- YLiS2 (R-3m, #166): HSE06 calculated E_g (direct) 4.01 eV, volumetric mass density 3.28 g cm⁻³, formation energy with respect to competing phases -42 meV per atom
- NiSeCl (Pmmn, #59): r2SCAN+rVV10 calculated VBM–CBM gap 0.0 eV
- Zn2Mg6CN (P4/mmm, #123): PET-OMat-S (machine-learned potential) wavenumber of the lowest-lying optical phonon at the Brillouin zone centre (negative if imaginary) 97.78 cm-1
- WTaTlO6 (Imma, #74): r2SCAN net magnetization 0.0 μB/atom
- NiFe2B (Pnma, #62): PBEsol+DMFT at 600 K with a fixed double counting, paramagnetic DMFT gap in the paramagnetic phase 0.0 eV, m*/m_band (DMFT) 2.6, γ per formula unit (DMFT) 48.8 mJ/(mol K²), maximum instantaneous local moment along a single axis (DMFT) 2.11 μ_B, DMFT long-time local moment along one axis in the paramagnetic state, maximum over sites 1.2 μ_B
- BaCO3 (Pmmn, #59): r2SCAN volumetric mass density 4.93 g cm⁻³, formation energy with respect to competing phases 47 meV per atom, cohesion energy 6.04 eV atom⁻¹; vs measured: BaCO3 (Pnma): density 4.3 g/cm³ (288 K)
- TaV3Ru2B4 (Amm2), no spin: r2SCAN rigidity modulus 129 GPa, modulus of elasticity 337 GPa
- Hf2TeO6 (Aea2, #41): r2SCAN volumetric mass density 8.63 g cm⁻³, formation energy with respect to competing phases 87 meV per atom, cohesion energy 6.37 eV atom⁻¹
- RbSr(CO3)F (P-6m2): r2SCAN volumetric mass density 3.60 g cm⁻³, formation energy with respect to competing phases -9 meV per atom, cohesion energy 5.40 eV atom⁻¹
- HgLi9 (R-3m, #166): r2SCAN volume per atom 19 Å³/atom
- ordered GaTe0.5Se0.5 (R3m, #160), atomically thin sheet, 3 layers: rVV10 cleavage energy 0.4 J/m^2
- AuSr (Pnma, #62): PBEsol volumetric mass density 8.35 g cm⁻³, DOS at E_F 0.50 per eV per atom